the yttrium zirconium tantalum oxide YZrTaO6 in P42nm was studied in DFT-r2SCAN, where its low-frequency dielectric constant equals 32.9.